We ran r²SCAN with HSE06's shift on amorphous Sb36Ge17Te47 (remark: a learned potential made the glass; this method failed a lab check: Tauc gap, between like materials) and found that its calculated Tauc band gap is 0.433 eV.